First-principles data

RuSn2 (space group I4/mcm, tetragonal)
functional: PBEsol with spin–orbit coupling
resistivity temperature coefficient α at 300 K: 0.35 % per K
77 K resistivity: 4.6 uOhm cm
resistivity of a 8 nm nanowire along the most favorable of the three axes at 300 K: 33 uOhm cm
current-weighted electron mean free path at 300 K: 5.3 nm
Drude relaxation time at 300 K: 7.6 fs
electronic thermal conductivity LσT at 300 K (Wiedemann–Franz): 32 W/mK

HoRh2Ge2 (space group I4/mmm, tetragonal)
functional: DFT-r2SCAN
resistivity temperature coefficient α at 300 K: 0.36 % per K
77 K resistivity: 4.8 uOhm cm
resistivity of a 8 nm nanowire along the most favorable of the three axes at 300 K: 27 uOhm cm
current-weighted electron mean free path at 300 K: 6.6 nm
Drude relaxation time at 300 K: 10 fs
electronic thermal conductivity LσT at 300 K (Wiedemann–Franz): 26 W/mK

L21 Ni2ZrGa
functional: DFT-r2SCAN
resistivity temperature coefficient α at 300 K: 0.34 % per K
77 K resistivity: 26 uOhm cm
resistivity of a 8 nm nanowire along the most favorable of the three axes at 300 K: 120 uOhm cm
current-weighted electron mean free path at 300 K: 1.1 nm
Drude relaxation time at 300 K: 2.4 fs
electronic thermal conductivity LσT at 300 K (Wiedemann–Franz): 6.4 W/mK